spinel tricobalt tetrasulfide / r²SCAN / theoretical band gap: 0.5 eV
Zn2Cu3Ni2 [P-1] / r²SCAN / single-crystal elastic constant C24: 10.3 GPa / single-crystal elastic constant C25: 9.2 GPa / single-crystal elastic constant C26: -35.6 GPa / single-crystal elastic constant C34: -20.1 GPa / single-crystal elastic constant C35: 18.2 GPa / single-crystal elastic constant C36: 18.6 GPa
PbTlKSe2 [C2/m] / r²SCAN+rVV10 / EFG tensor eigenvalue Vzz for K: 0.94 ×10²¹ V/m² / (Vxx − Vyy)/Vzz at the K site: 0.33 / unsigned quadrupole coupling constant (QCC) of K: 1.38 MHz / highest nuclear quadrupole resonance frequency of potassium: 0.701 MHz / EFG tensor eigenvalue Vzz for Tl: -26.6 ×10²¹ V/m² / (Vxx − Vyy)/Vzz at the Tl site: 0.24
Ti2Ru [I4/mmm] / r²SCAN / single-crystal elastic constant C11: 348 GPa / single-crystal elastic constant C12: 89.0 GPa / single-crystal elastic constant C13: 104 GPa / single-crystal elastic constant C33: 285 GPa / single-crystal elastic constant C44: 80.7 GPa / single-crystal elastic constant C66: 63.8 GPa
Zn2Pt2ZrMg [P-3m1] / r²SCAN / Im ε_inter at ħω = 3 eV: 13 / Im ε_inter at ħω = 5 eV: 9.5
gadolinium(III) iodide [C2/m] / r²SCAN+rVV10 / maximum atomic magnetic moment μ_max: 7.01 μB / spontaneous magnetization: 0.00 T / energy gain of the FM state over the most stable alternative spin configuration: -1 meV per magnetic atom
MgCeNaCl6 [P-31c] / HSE / theoretical Eg (direct): 4.86 eV
La2SeS [Pmmn] / r²SCAN+rVV10 / Im ε_inter at ħω = 0.5 eV: 24 / Im ε_inter at ħω = 0.75 eV: 8.7 / Im ε_inter at ħω = 1 eV: 4.3 / Im ε_inter at ħω = 1.25 eV: 2.7 / Im ε_inter at ħω = 1.5 eV: 2.4 / Im ε_inter at ħω = 2 eV: 1.8